DFT results

With r2SCAN+rVV10, we obtain for BaSrPd intermetallic (R3m) a barrier height for layer gliding of 1.95 meV/Å² and a barrier height for layer gliding (at the higher-barrier gap where there are two) of 1.95 meV/Å². With r2SCAN+rVV10, we obtain for Ti2PTe2 (P-3m1) a barrier height for layer gliding of 1.54 meV/Å² and a barrier height for layer gliding (at the higher-barrier gap where there are two) of 1.54 meV/Å². With r2SCAN+rVV10, we obtain for Y2Os intermetallic (I4/mmm) a barrier height for layer gliding of 13.43 meV/Å² and a barrier height for layer gliding (at the higher-barrier gap where there are two) of 13.43 meV/Å². With r2SCAN+D4, we obtain for VSe2I2 (C2/m) a barrier height for layer gliding of 0.73 meV/Å².